First-principles data

compound & space group & method & remark & result \\
\hline
monoclinic Y$_6$GeSe$_5$ & C2/m, no. 12 & r²SCAN & - & C$_{abs}$/V of a small sphere in water (400–700 nm) 18 μm²/μm³; C$_{abs}$/V of a small sphere in water (700–1350 nm) 27 μm²/μm³ \\
tetragonal Cd$_2$MgS$_2$Te & I$\bar{4}$m2, no. 119 & GGA-PBEsol & doubtful & average ε$_∞$ 6.550; directionally averaged long-wavelength refractive index 2.559 \\